Computed values

nickel silicide Ni₃Si (space group No. 139) / r2SCAN+rVV10 / cell volume V (16 atoms): 165.7 Å³
Mn3Ga (space group Fm-3m) / MACE-MPA-0 (machine-learned potential) (remark: not the ground state) / volume of the conventional unit cell (Z = 4): 198.6 Å³